Computed values

Within HSE06 hybrid DFT, AlBaHPb (P3m1, no. 156) is found to have a net magnetic moment of 0.00 μB/formula unit.
Ti2Cr2C3 (R-3m) was studied in GGA-PBEsol (remark: the magnetic order is undecided), where its net magnetic moment equals 0.00 μB/formula unit.
F6SnZr (Fm-3m, no. 225) was studied in HSEsol, where its net moment per formula unit equals 0.00 μB.
PdS8V4 (I-4m2, no. 119) was studied in r2SCAN meta-GGA, where its total magnetic moment equals 0.00 μB/formula unit.
Within r2SCAN meta-GGA, O3SrZr (R-3, no. 148) is found to have a net magnetic moment of 0.00 μB per formula unit.
Within r²SCAN+rVV10, Cl6KSb (R-3m, no. 166) is found to have a total magnetic moment of 0.00 μB per formula unit.
S2Se2VZr (P-3m1, no. 164) was studied in HSE06 hybrid DFT (remark: another spin order may be lower), where its magnetic moment equals 1.01 μB/formula unit.
Ca6N14Ta7 (P63/m, no. 176) was studied in r2SCAN meta-GGA, where its net magnetic moment equals 0.00 μB/formula unit.
Within r²SCAN+U+rVV10, GdMn2Na3O6 (C2/m, no. 12) is found to have a total magnetic moment per formula unit of 0.00 μB.
Within r2SCAN meta-GGA, BiOS (I4/mmm, no. 139) is found to have a magnetic moment of 0.00 μB/formula unit.
cubic perovskite O3RbTa was studied in HSE06 hybrid DFT, where its net moment per formula unit equals 0.00 μB.
Within GGA-PBE, Mn2PCl (P3m1) (remark: not the ground state) is found to have a net magnetisation per formula unit of 6.15 μ_B.
Within r2SCAN meta-GGA, Co2FeGa2Ir2Mn (P-4m2, no. 115) is found to have a magnetic moment of 9.4 μB per formula unit.
HfTe4V2 (C2/m, no. 12) was studied in HSE06 hybrid DFT (remark: not the ground state), where its total spin moment per formula unit equals 5.66 μB.
Within r2SCAN meta-GGA, Bi2S2Se (P3m1, no. 156) is found to have a total spin moment of 0.00 μB/formula unit.
Within r2SCAN meta-GGA, CaNiSi2 (Cmcm, no. 63) is found to have a magnetic moment of 0.00 μB per formula unit.
Within PBE+U, Zn2V2SiO7 (P-421m) is found to have a magnetic moment per formula unit of 0.00 μB.
Within r²SCAN+U, Fe4MgMnO8 (R3m, no. 160) is found to have a magnetic moment per formula unit of 0.00 μB.
Within r2SCAN meta-GGA, MgSi5 (P21/m, no. 11) is found to have a net moment per formula unit of 0.00 μB.
Within optB88-vdW, NbTiFe (Imma) (remark: another spin order may be lower) is found to have a magnetic moment per formula unit of 0.80 μB.
As2Cs2Pt (Cmcm, no. 63) was studied in r2SCAN meta-GGA, where its total magnetic moment equals 0.00 μB/formula unit.
Within optB86b-vdW, Bi2Se2Te (R3m, no. 160) is found to have a magnetic moment of 0.00 μB per formula unit.
NiO2 (Pa-3) was studied in r²SCAN+rVV10, where its total spin moment equals 0.00 μB per formula unit.
Within r²SCAN+rVV10, Li2MgSnSe4 (P2/m) is found to have a net moment of 0.00 μB/formula unit.
B4Co4La (P42/n, no. 86) was studied in GGA-PBE, where its net magnetic moment equals 0.00 μB/formula unit.
Within r2SCAN meta-GGA, Au5V (Amm2, no. 38) (remark: another spin order may be lower) is found to have a total magnetic moment of 2.75 μB/formula unit.
Within r2SCAN meta-GGA, AlF4In (Cc, no. 9) is found to have a magnetic moment per formula unit of 0.00 μB.
FePdTi2 (P4/mmm, no. 123) was studied in r2SCAN meta-GGA, where its net magnetic moment equals 0.00 μB/formula unit.
Within r2SCAN meta-GGA, Fe2SeTe3 (Pm, no. 6) is found to have a net moment of 0.01 μB/formula unit.
Within r²SCAN+rVV10, LaS4V (P-1, no. 2) (remark: the magnetic order is undecided) is found to have a net moment per formula unit of 1.30 μB.
BaRh2P2 (I4/mmm) was studied in r2SCAN meta-GGA, where its total magnetic moment equals 0.00 μB per formula unit.
Cu2Nb (Fd-3m, no. 227) was studied in HSE06 hybrid DFT (remark: another spin order may be lower), where its net magnetic moment equals 1.61 μB/formula unit.